Simulation summary

According to DFT-LDA, barium monogermanide [#63] has a unit cell volume of 243.3 Å³ and a number of formula units Z of 4.
At the HSE06 hybrid DFT level, smithsonite (zinc carbonate) [#167] shows a unit cell volume (hexagonal axes, Z = 6) of 284.1 Å³.
At the LAK level, Ba2AlTaO6 [Fm-3m] shows a unit cell volume of 519.7 Å³ and a number of atoms in the cell of 40.
At the SevenNet-0 (machine-learned potential) level, FeMn2CSn [#123] shows a unit cell volume of 59.56 Å³ and a number of formula units Z of 1.
According to r2SCAN meta-GGA, ThAuSi [#187] has a unit cell volume of 66.84 Å³ and a number of atoms in the cell of 3.
According to GGA-PBEsol, ScSb [P63/mmc] has a unit cell volume of 121.8 Å³ and a number of formula units Z of 2.
According to r2SCAN+rVV10, Na3BiSe4 [I-43m] has a unit cell volume (Z = 2) of 414.4 Å³.
At the r2SCAN+rVV10 level, Ca6Ga2As2Se5 [#194] shows a unit cell volume (30 atoms) of 740.1 Å³.
At the GGA-PBEsol level, Rb2LiIrI6 [#164] shows a unit cell volume (10 atoms) of 373.9 Å³.
At the GGA-PBEsol level, V6GeSn5 [#156] (remark: doubtful) shows a unit cell volume (Z = 1) of 280.3 Å³ and a volume per atom of 23.35 Å³.
According to GGA-PBE, Ga2CrSe4 [#82] has a unit cell volume of 364.8 Å³ and a number of atoms in the cell of 14.
At the GGA-PBEsol level, CdMgTe2 [#25] shows a unit cell volume of 405.1 Å³ and a number of formula units Z of 3.
At the r2SCAN+D3(BJ) level, CsRb2Au3Sb2 [R-3m] shows a unit cell volume (hexagonal axes) of 799.6 Å³, a number of formula units Z of 3 and a volume per atom of 33.32 Å³.
At the r2SCAN meta-GGA level, Ti3MnRh4 [#123] shows a unit cell volume (8 atoms) of 116.5 Å³ and a volume per atom of 14.56 Å³.
According to r2SCAN+rVV10, BaIn2Br4 [#31] has a unit cell volume of 465.2 Å³, a number of atoms in the cell of 14 and a volume per atom of 33.23 Å³.
According to r2SCAN meta-GGA, Sr3Rh4Sn4 [#217] has a unit cell volume (22 atoms) of 533.5 Å³.